First-principles data

vacancy-ordered double perovskite cesium hexabromotellurate(IV) (space group #225) was studied in r²SCAN+rVV10, where its rms displacement along one axis at 0 K (Cs) equals 0.053 Å, its rms displacement along one axis at 0 K (Te) equals 0.040 Å and its rms displacement along one axis at 0 K (Br) equals 0.057 Å. Pb$_2$CdCa$_4$ (space group #166) was studied in HSE, where its volume equals 33 Å³/atom. Au$_4$Cu$_3$Ni (space group #47) was studied in r²SCAN, where its calculated band gap with spin-orbit coupling equals 0.00 eV. Within r²SCAN+U, TiCsF$_4$ (space group #129) is found to have a Neel temperature of 27 K, a mean field temperature of 67 K, a Curie Weiss temperature of -67 K, a magnon bandwidth of 34 meV and a fastest magnon speed of 15 km/s. silicon(IV) oxide (space group #2) was studied in r²SCAN shifted to the HSE06 gap, where its refractive index at long wavelengths equals 1.37, its electronic permittivity equals 1.88, its refractive index at 589 nm equals 1.38, its birefringence at long wavelengths equals 0.002, its birefringence at 589 nm equals 0.002 and its Abbe number equals 88. Experimentally, SiO2 (amorphous) has an electronic permittivity of 2.13 (293 K, square of refractive index). Experimentally, SiO2 (phase not stated) has a size of the birefringence of 0.009. Experimentally, SiO2 (quartz, P3121) has a refractive index of 1.5 (mean value). Within r²SCAN, Au$_4$CuTi (space group #47) is found to have a quadrupole coupling size (Cu) of 4.21 MHz and a highest NQR line (Cu) of 2.10 MHz. Within r²SCAN, the hydrogen-nitrogen pair ($\mathrm{H_{i}}$–$\mathrm{N_{i}}$) in monoclinic hafnium(IV) oxide (remark: H_i–N_i(-2) can rearrange into a lower defect; the host may rearrange around H_i–N_i(-2); the host may rearrange around H_i–N_i(-4); H_i–N_i(-4) may not be converged; H_i–N_i can rearrange into a lower defect) is found to have a transition level above valence band (-2/-4) of 4.33 eV. Within r²SCAN, Sr$_3$Se$_2$O$_6$I$_2$ (space group #5) is found to have a formation energy of -2.1 eV/atom. VFe2Ni2 (space group C2/m) was studied in GGA-PBEsol (remark: not the ground state; doubtful), where its density equals 8.502 g/cm³, its mean distance to the nearest neighbour equals 2.463 Å, its lattice constant a equals 7.811 Å, its lattice constant b equals 3.504 Å, its lattice constant c equals 5.548 Å and its β of the conventional cell equals 133.9 °. Within r²SCAN+rVV10 with HSE06 band edges, a cubic LiBr(110)/orthorhombic InOF(100) stack is found to have a valence offset (film less substrate) of 1.69 eV and a conduction offset (film less substrate) of 4.68 eV. Within r²SCAN, Ga$_5$RuCa (space group #123) is found to have a mean Bader charge (Ca) of 1.26 e, a mean Bader charge (Ru) of -0.96 e and a mean Bader charge (Ga) of -0.06 e. A gallium interstitial ($\mathrm{Ga_{i}}$) in monocalcium gallate (space group #33) (growth conditions giving the lowest defect formation energy) was studied in r²SCAN with HSE06 band edges, where its formation energy with Fermi level at valence band top (charge +3) equals -7.13 eV, its formation energy with Fermi level at valence band top (charge +1) equals -0.45 eV and its formation energy with Fermi level at valence band top (charge 0) equals 4.38 eV. C$_{10}$H$_{10}$Br$_4$ (space group #14) was studied in r²SCAN+rVV10, where its electron density of states mass equals 2.8 m_e, its effective density of conduction states at 300 K equals 1.1e+20 per cm³, its distance to the next conduction band equals 0.00 eV, its hole mass equals 2.4 m_e, its hole density of states mass equals 6.6 m_e and its effective density of valence states at 300 K equals 4.3e+20 per cm³. Pt3GeBi2 (space group Cmcm) was studied in r²SCAN (remark: metallic, and in good metals electrons carry most of the heat), where its bulk over shear modulus equals 3.86, its longitudinal sound speed equals 3.42 km/s, its transverse sound speed equals 1.50 km/s, its mean sound speed equals 1.70 km/s, its Debye temperature equals 184 K and its minimum lattice thermal conductivity equals 0.47 W/(m K). The (110) surface of Ca4SbAsO (space group I4mm) (ending in half a plane of Ca over Ca2SbAsO) was studied in r²SCAN, where its tensile surface stress averaged over directions equals 0.4 N/m. Within r²SCAN+rVV10 with HSE06 band edges, an InSe(0001) [P6$_3$/mmc]/cubic InP(111)B stack is found to have a valence offset (film less substrate) of -0.912 eV and a conduction offset (film less substrate) of -1.17 eV. HfCdF$_6$ (space group #123) (-2.25% isotropic strain within the (001) plane) was studied in GGA-PBEsol, where its refractive index at 193 nm equals 1.595 and its extinction coefficient at 193 nm equals 0.215. Within r²SCAN+U, PtCuLa$_4$Ra$_2$O$_{10}$ (space group #65) is found to have a calculated least direct gap of 1.67 eV and a calculated band gap with spin-orbit coupling of 1.52 eV. SiTe2 (space group C2/c) was studied in r²SCAN+rVV10, where its lattice thermal conductivity in its best direction at 300 K by the Boltzmann equation in r2SCAN equals 1.32 W/(m K). Within DFT-LDA, Al$_6$AuLa (space group #123) (remark: doubtful: it includes the strain energy of another functional's geometry) is found to have a formation energy of -0.4 eV/atom. Within PET-OMat-S (machine-learned potential), CdHgTe2 (space group P4/nmm) (4 + 4 superlattice) is found to have a volume of 30 Å³/atom. Within PBE0, Mg$_2$SeTe (space group #156) (+4.5% shear, axes [0001] and [1$\bar{1}$00]) is found to have a calculated smallest direct gap of 3.264 eV. Within r²SCAN+rVV10, In$_3$Te$_4$ (space group #166) is found to have a width of hyperbolic range of 0.40 eV and a mean interband ε2 from 800 to 2500 nm of 10. Within r²SCAN, Ga$_3$IrSc$_6$ (space group #11) is found to have a mean Bader charge (Sc) of 1.34 e, a mean Bader charge (Ir) of -2.81 e and a mean Bader charge (Ga) of -1.74 e.